Computed values

ZnPdHfSi2 (I-4m2) | PBEsol | conventional cell volume (Z = 2): 150.5 Å³
TiHf2C2N (P-3m1) | PBEsol | conventional cell volume (6 atoms): 67.31 Å³
calcite-type CdCO3 | RPBE | conventional cell volume (hexagonal axes): 373.4 Å³ | number of atoms in the cell: 30
beta-tridymite SiO2 (P6_3/mmc) | LDA | conventional cell volume (12 atoms): 202.6 Å³
La2LiNaS4 (R-3m) | r2SCAN+rVV10 | conventional cell volume (hexagonal axes): 575.5 Å³ | number of formula units Z: 3
CuBi2BaS4 (Cmcm) | r2SCAN+rVV10 | conventional cell volume (Z = 4): 778.2 Å³
Mo8W3Nb (Cmmm) | r2SCAN+SOC | conventional cell volume: 381.4 Å³ | number of atoms in the cell: 24
CaAs3 (C2/m) | HSE06 | conventional cell volume (16 atoms): 373.1 Å³
hcp Co (P63/mmc) | BLYP | conventional cell volume: 22.70 Å³ | number of atoms in the cell: 2
Sr2CoIn2O6 (C2/m) | r2SCAN | conventional cell volume (Z = 2): 336.5 Å³
B3AsP2 (P3m1) | r2SCAN | conventional cell volume (12 atoms): 148.1 Å³ | volume per atom: 12.34 Å³
IrPd3Zn4 (P4/mmm) | MACE-MPA-0 (machine-learned potential) | conventional cell volume (8 atoms): 114.2 Å³